DFT results

In4P6N12S [Cm, No. 8] by HSE06 with spin–orbit coupling -> undoped conductivity over relaxation time (best conducting, 900 K) 0.00094 ×10¹⁸ per Ω m s, undoped conductivity over relaxation time (second, 900 K) 0.00051 ×10¹⁸ per Ω m s, undoped conductivity over relaxation time (third, 900 K) 0.00045 ×10¹⁸ per Ω m s
BaMg2Ge2 [I4/mmm, No. 139] by HSE06 with spin–orbit coupling -> undoped conductivity over relaxation time (a, 300 K) 74 ×10¹⁸ per Ω m s, undoped conductivity over relaxation time (a, 600 K) 78 ×10¹⁸ per Ω m s, undoped conductivity over relaxation time (a, 900 K) 84 ×10¹⁸ per Ω m s, undoped conductivity over relaxation time (c, 300 K) 70 ×10¹⁸ per Ω m s, undoped conductivity over relaxation time (c, 600 K) 75 ×10¹⁸ per Ω m s, undoped conductivity over relaxation time (c, 900 K) 87 ×10¹⁸ per Ω m s
TaRhSi [Pnma, No. 62] by HSE06 with spin–orbit coupling -> undoped conductivity over relaxation time (a, 300 K) 50 ×10¹⁸ per Ω m s, undoped conductivity over relaxation time (a, 600 K) 51 ×10¹⁸ per Ω m s, undoped conductivity over relaxation time (a, 900 K) 54 ×10¹⁸ per Ω m s, undoped conductivity over relaxation time (b, 300 K) 81 ×10¹⁸ per Ω m s, undoped conductivity over relaxation time (b, 600 K) 86 ×10¹⁸ per Ω m s, undoped conductivity over relaxation time (b, 900 K) 91 ×10¹⁸ per Ω m s
SrAg2GeSe4 [I222, No. 23] by r²SCAN with spin–orbit coupling (remark: The undoped crystal's own electrons and holes change the coefficient by 10 μV/K or more up to 10¹⁹ per cm³ at 600 K and up to 10¹⁹ at 900 K, and the second set's often at heavier doping and lower temperature too. Those values hang on the gap, and on giving electrons and holes the same relaxation time. r2SCAN usually makes a gap too narrow. HSE06 gives these bands a gap of 0.73 eV) -> undoped conductivity over relaxation time (a, 300 K) 0.0070 ×10¹⁸ per Ω m s, undoped conductivity over relaxation time (a, 600 K) 0.28 ×10¹⁸ per Ω m s, undoped conductivity over relaxation time (a, 900 K) 1.2 ×10¹⁸ per Ω m s, undoped conductivity over relaxation time (b, 300 K) 0.0059 ×10¹⁸ per Ω m s, undoped conductivity over relaxation time (b, 600 K) 0.23 ×10¹⁸ per Ω m s, undoped conductivity over relaxation time (b, 900 K) 1.0 ×10¹⁸ per Ω m s
Ag2HgSiS4 [Pmn2_1, No. 31] by r²SCAN with spin–orbit coupling (remark: The undoped crystal's own electrons and holes change the coefficient by 10 μV/K or more up to 10¹⁸ per cm³ at 900 K, and the second set's often at heavier doping and lower temperature too. Those values hang on the gap, and on giving electrons and holes the same relaxation time. r2SCAN usually makes a gap too narrow. HSE06 gives these bands a gap of 1.65 eV) -> undoped conductivity over relaxation time (600 K) 0.00045 ×10¹⁸ per Ω m s, undoped conductivity over relaxation time (900 K) 0.017 ×10¹⁸ per Ω m s
AgPt2S4 [P2/m, No. 10] by HSE06 with spin–orbit coupling -> undoped conductivity over relaxation time (best conducting, 600 K) 0.00013 ×10¹⁸ per Ω m s, undoped conductivity over relaxation time (best conducting, 900 K) 0.0090 ×10¹⁸ per Ω m s, undoped conductivity over relaxation time (second, 600 K) 0.00011 ×10¹⁸ per Ω m s, undoped conductivity over relaxation time (second, 900 K) 0.0079 ×10¹⁸ per Ω m s, undoped conductivity over relaxation time (third, 600 K) 0.00011 ×10¹⁸ per Ω m s, undoped conductivity over relaxation time (third, 900 K) 0.0076 ×10¹⁸ per Ω m s
ε-GaSe by r²SCAN with spin–orbit coupling -> undoped conductivity over relaxation time (900 K) 0.0011 ×10¹⁸ per Ω m s
Sc3GaC [Pm-3m] by HSE06 with spin–orbit coupling -> undoped conductivity over relaxation time (300 K) 13 ×10¹⁸ per Ω m s, undoped conductivity over relaxation time (600 K) 15 ×10¹⁸ per Ω m s, undoped conductivity over relaxation time (900 K) 19 ×10¹⁸ per Ω m s
Ag2CdSiSe2S2 [Fmm2, No. 42] by r²SCAN with spin–orbit coupling (remark: The undoped crystal's own electrons and holes change the coefficient by 10 μV/K or more up to 10¹⁸ per cm³ at 900 K, and the second set's often at heavier doping and lower temperature too. Those values hang on the gap, and on giving electrons and holes the same relaxation time. r2SCAN usually makes a gap too narrow. HSE06 gives these bands a gap of 1.54 eV) -> undoped conductivity over relaxation time (a, 600 K) 0.00064 ×10¹⁸ per Ω m s, undoped conductivity over relaxation time (a, 900 K) 0.025 ×10¹⁸ per Ω m s, undoped conductivity over relaxation time (b, 600 K) 0.00057 ×10¹⁸ per Ω m s, undoped conductivity over relaxation time (b, 900 K) 0.022 ×10¹⁸ per Ω m s, undoped conductivity over relaxation time (c, 600 K) 0.00039 ×10¹⁸ per Ω m s, undoped conductivity over relaxation time (c, 900 K) 0.015 ×10¹⁸ per Ω m s
CsLuCdTe3 [Cmcm, No. 63] by HSE06 with spin–orbit coupling -> undoped conductivity over relaxation time (a, 900 K) 8.1e-05 ×10¹⁸ per Ω m s, undoped conductivity over relaxation time (b, 900 K) 3.4e-06 ×10¹⁸ per Ω m s, undoped conductivity over relaxation time (c, 900 K) 3e-05 ×10¹⁸ per Ω m s
BaGaSnH [P3m1] by HSE06 with spin–orbit coupling -> undoped conductivity over relaxation time (600 K) 0.0039 ×10¹⁸ per Ω m s, undoped conductivity over relaxation time (900 K) 0.081 ×10¹⁸ per Ω m s
Sc2Te3 [P-31c, No. 163] by r²SCAN with spin–orbit coupling (remark: The undoped crystal's own electrons and holes change the coefficient by 10 μV/K or more up to 10¹⁸ per cm³ at 300 K, up to 10¹⁹ at 600 K and up to 10²⁰ at 900 K, and the second set's often at heavier doping and lower temperature too. Those values hang on the gap, and on giving electrons and holes the same relaxation time. r2SCAN usually makes a gap too narrow. HSE06 gives these bands a gap of 0.54 eV) -> undoped conductivity over relaxation time (300 K) 0.082 ×10¹⁸ per Ω m s, undoped conductivity over relaxation time (600 K) 1.3 ×10¹⁸ per Ω m s, undoped conductivity over relaxation time (900 K) 3.9 ×10¹⁸ per Ω m s